First-principles data

Compound, Symmetry, Theory, Result
Nd3GaO6, Cmc21, DFT-r2SCAN, largest Pockels coefficient 2.00 pm/V; largest n3r 16.4 pm/V; largest n3r over the permittivity along the field 1.19 pm/V
SiSe2, Ibam, HSE06+D3, shear modulus (Hill average) 4.81 GPa; Young's modulus (Hill average) 12.53 GPa; Poisson's ratio (Hill average) 0.302